Simulation summary

Formula  Space group  Method  Remark  Result
D019 MoRh$_3$  P6$_3$/mmc  HSE06  -  unit cell volume (Z = 2) 109.9 Å³; volume per atom 13.74 Å³
Er$_2$Cu(SO$_4$)$_2$(TeO$_3$)$_2$  P-1  r²SCAN  -  unit cell volume (Z = 1) 274.9 Å³
Y$_2$S$_3$  Pnma  r²SCAN  -  unit cell volume (Z = 4) 433.0 Å³
Na$_2$NbBr$_4$I$_2$  I4/mmm  r²SCAN  -  unit cell volume 604.1 Å³; number of atoms in the cell 18
V2WMo  P4/mmm  r²SCAN  -  unit cell volume 57.36 Å³; number of formula units Z 1; volume per atom 14.34 Å³
Ti$_4$GaAlC$_3$  P2/m  r²SCAN  -  unit cell volume 223.0 Å³; number of formula units Z 2
Hf$_2$ZrMoN$_2$  Amm2  PBEsol  -  unit cell volume 172.1 Å³; number of atoms in the cell 12
TaRu$_5$Si$_4$  P4/mmm  PBEsol  -  unit cell volume (Z = 1) 129.1 Å³
NiPt  R-3m  PET-OMat-S (machine-learned potential)  -  unit cell volume (hexagonal axes) 80.77 Å³; number of atoms in the cell 6
xenotime YPO4  I41/amd  rev-vdW-DF2  -  unit cell volume (24 atoms) 288.7 Å³
InGa$_2$Al$_2$P$_5$  I-4m2  r²SCAN  -  unit cell volume 427.2 Å³; number of formula units Z 2
Rh2O3  R-3c  LDA  -  unit cell volume (hexagonal axes, Z = 6) 304.2 Å³
In$_3$Ag$_5$O$_4$  Cm  MACE-MPA-0 (machine-learned potential)  doubtful: it relaxed to a cell whose proportions differ from the given one's by over 8%  unit cell volume 467.4 Å³; number of formula units Z 2
Sr2Pt4AgSb3  P-4m2  r²SCAN  -  unit cell volume 227.7 Å³; number of atoms in the cell 10
Mg$_4$HfSiO$_8$  C2/m  PET-OMAD-S (machine-learned potential)  -  unit cell volume 299.8 Å³; number of atoms in the cell 28
MnOs$_6$Ga  P-6m2  PBEsol  -  unit cell volume (8 atoms) 108.3 Å³